Calculated properties

| crystal | space group | case | functional | remark | net magnetization [μB/atom] |
|---|---|---|---|---|---|
| VTa2N5 | Pm | - | DFT-r2SCAN | - | 0.00 |
| ZrSr7N6 | Pbcn | - | DFT-r2SCAN | - | 0.00 |
| PbPdNd2 | Pnma | - | DFT-r2SCAN | 4f moments left out; the magnetic order is undecided | 0.00 |
| ZrSe4 | P4/mcc | - | r2SCAN+rVV10 | - | 0.00 |
| juangodoyite Na2CuC2O6 | - | - | r2SCAN+U | - | 0.09 |
| MnUBa2O6 | Fm-3m | - | DFT-r2SCAN | - | 0.50 |
| Ru2ScSb | Fm-3m | - | DFT-r2SCAN | - | 0.00 |
| ReW2CrSrNa3O12 | P1 | - | r2SCAN+U | - | 0.00 |
| AlCr3N2 | P6_3/mmc | lattice fixed to that of Ti3AlN2 | r2SCAN+rVV10 | - | 1.33 |
| VOI2 | Immm | - | r2SCAN+U+rVV10 | - | 0.00 |
| ZnH(OH) | P3m1 | - | r2SCAN+rVV10 | - | 0.00 |
| GdScO3 | R-3c | - | DFT-r2SCAN | - | 0.00 |
| Pd3Cu | I4/mmm | - | DFT-r2SCAN | - | 0.17 |
| Yb2O2Se | P-3m1 | - | DFT-r2SCAN | - | 0.36 |
| Np3YTl4Se8 | R-3m | - | r2SCAN+rVV10 | - | 0.75 |
| TaCrC | P4/nmm | - | DFT-r2SCAN | - | 0.00 |
| PtMn3 | P-4m2 | - | DFT-r2SCAN | - | 0.00 |
| NpLa2NaO6 | P2_1/c | - | r2SCAN+U | - | 0.20 |
| RhGaMnO6 | P4_2nm | - | r2SCAN+U | - | 0.11 |
| PdGd2BaO5(101) | P4/mbm | film thickness 4.4 Å | DFT-PBEsol | - | 1.56 |
| Ga8Co2Mn(110) | Cmmm | film thickness 12.8 Å | DFT-PBEsol | - | 0.18 |
| Ti5La4Si4O22 | C2/m | - | DFT-r2SCAN | the magnetic order is undecided | 0.00 |